Task: estimate the r2SCAN+rVV10 result for monoclinic PaSn₂Br₈ (space group C2/m).
Answer: Pa magnetic moment 0.97 μ_B

Q: What does r2SCAN+rVV10 give for orthorhombic Cs₂CeAsS₃Cl₂ (space group Pnma)?
A: The Ce magnetic moment is 0.99 μ_B.